Simulation summary

RaSrZr2O6 (space group P4/mmm) by r2SCANh -> formation energy -3.6 eV per atom
AlTe3 (space group Cmcm) by rev-vdW-DF2 -> volume 31 Å³ per atom
Na3 Pu3 S8 V1 (space group R-3m) by DFT (r2SCAN) -> electrons per atom (filled shells, Pu 6d) 2.1, electrons per atom (filled shells, Pu 5f) 5.3, band centre from the Fermi level (filled shells, Pu 5f) -1.29 eV, electrons per atom (filled shells, V 3d) 3.5, band centre from the Fermi level (filled shells, V 3d) -2.05 eV, electrons per atom (filled shells, S 3p) 4.7
Cd1 In1 Ni1 Pd1 (space group F-43m) by DFT-PBEsol -> phonon-limited resistivity at 300 K 9 μΩ cm
Ag2GeSiS4 (space group Pmn21) by DFT (r2SCAN) -> hole mass (along a) 0.35 m_e, hole mass (along b) 0.85 m_e, hole mass (along c) 3.6 m_e
Cu2 Li2 N2 Sr1 (space group I41/amd) by r2SCAN shifted to the HSE06 gap -> refractive index at long wavelengths 2.96, electronic permittivity 8.75, refractive index at 589 nm 2.89, birefringence at long wavelengths 0.544, birefringence at 589 nm 0.307, onset of direct absorption at 1 per μm 1.12 eV
Mo2 O9 Sb1 Tb1 (space group C2/c) by r2SCAN shifted to the HSE06 gap (remark: 4f levels left out) -> onset of direct absorption at 1 per μm 4.35 eV, theoretical onset above band gap 0.12 eV, onset of direct absorption at 10 per μm 4.57 eV, direct absorption at 589 nm 0.00 per μm, efficiency of an ideal solar cell 0.5 μm thick by direct absorption 0.0 %
In1 O3 Si1(11-20) (space group P-31m), film thickness 9.5 Å by hybrid DFT (HSE06) -> mean distance to the nearest neighbour 1.792 Å, distance between the film's outermost nuclei 9.010 Å, shortest distance between two atoms 1.610 Å
O10 Ta1 V3 (space group Pc) by r2SCAN+U -> magnetic moment 0.0 μB per atom
As1 Ga1 In2 P1 Sb1 (space group Cm), +3.38% [100]/[010] shear strain by DFT (r2SCAN) (remark: without LO-TO splitting) -> highest zone-center phonon 339 cm⁻¹
Cd2 F1 Nb2 O6 (space group Fd-3m) by DFT (r2SCAN) -> shear modulus 65 GPa, Young's modulus 169 GPa
H1 S2 Sb1 (space group C2/m), (010) biaxial strain, ε = +1.6% by BEEF-vdW -> lowest optical phonon at the zone centre (negative if imaginary) -45.23 cm⁻¹